At the r2SCAN meta-GGA level, Ca₂Ag₃ZnSn₄ (P-4m2) shows a mean Bader basin volume (Ca) of 15.9 Å³, a mean Bader basin volume (Ag) of 25.1 Å³, a mean Bader basin volume (Zn) of 18.3 Å³ and a mean Bader basin volume (Sn) of 28.5 Å³.
At the r2SCAN+rVV10 level, Y₂Ag₂Te₃S (Cm) shows a mean Bader basin volume (Ag) of 22.3 Å³, a mean Bader basin volume (Y) of 15.7 Å³, a mean Bader basin volume (Te) of 37.6 Å³ and a mean Bader basin volume (S) of 28.8 Å³.